| formula | symmetry | theory | conventional cell volume [Å³] | number of atoms in the cell | volume per atom [Å³] |
|---|---|---|---|---|---|
| terbium nickel carbide (Tb2Ni5C3) | P4/mbm | r²SCAN | 254.4 | 20 | 12.72 |
| intermetallic Al2Cd | I4/mmm | r²SCAN | 109.2 | 6 | 18.20 |